First-principles data

| Formula | Space group | Functional | Remark | Mean atomic volume [Å³/atom] |
|---|---|---|---|---|
| La2GeSe | No. 123 | r²SCAN+rVV10 | - | 29 |
| Ba2IrScO6 | Fm-3m | DFT (LDA) | doubtful | 13 |
| trizinc dinitride (Zn3N2) | No. 194 | DFT-HSE06 | - | 12 |
| Ag2Al2STe3 | C2 | DFT-PBEsol | - | 27 |